Crystal	Symmetry	Case	Method	Largest spin moment on one atom [μB]
VTeI	P21/m	sheet, 1 layer	r2SCAN+D3(BJ)	2.137